Simulation summary

ScCu5Sn2 intermetallic (space group P4/mmm) was studied in r2SCAN, where its Fermi-level DOS projected onto Sc 3d orbitals (per eV per Sc atom) equals 0.91, its Fermi-level DOS projected onto Cu 3d orbitals (per eV per Cu atom) equals 0.083, its Fermi-level DOS projected onto Sn 5s orbitals (per eV per Sn atom) equals 0.028 and its Fermi-level DOS projected onto Sn 5p orbitals (per eV per Sn atom) equals 0.28.

Within r2SCAN, MgCoGa4 intermetallic (space group Pmma) is found to have an elastic constant C11 of 173 GPa, an elastic constant C12 of 49.9 GPa, an elastic constant C13 of 57.6 GPa, an elastic constant C22 of 140 GPa, an elastic constant C23 of 78.0 GPa and an elastic constant C33 of 145 GPa.